{"compound": "orthorhombic V2ZrS", "space_group": "Cmcm", "method": "DFT (r2SCAN)", "unit cell volume (Z = 4) [Å³]": 236.0}
{"compound": "ScAl3N4", "space_group": "P-43m", "method": "DFT (LDA)", "unit cell volume (8 atoms) [Å³]": 89.28}